Computed values

compound; symmetry; theory; result
AgCu3; P4/nmm, No. 129; EAM (force field); unit cell volume (Z = 2) 105.3 Å³
RbK3Po2; P-4m2, No. 115; r2SCAN+D3(BJ)-ATM; "unit cell volume 295.9 Å³; number of formula units Z 1"
Zn2TeI3; P2_1/c, No. 14; r2SCAN+D4; unit cell volume (24 atoms) 850.8 Å³
Na3MnH6; R-3; PBEsol; "unit cell volume (hexagonal axes) 316.0 Å³; number of atoms in the cell 30; volume per atom 10.53 Å³"
TiCo6Ge3Si3; P3m1, No. 156; PBEsol; unit cell volume (Z = 1) 155.2 Å³
LiBaSbS3; Pbam, No. 55; r2SCAN+rVV10; "unit cell volume 1249 Å³; number of atoms in the cell 48"
SrBiSb; P2_1/m, No. 11; r2SCAN+rVV10; unit cell volume (Z = 2) 197.6 Å³
SrAg3Ga2; P6/mmm, No. 191; r2SCAN; unit cell volume (6 atoms) 124.9 Å³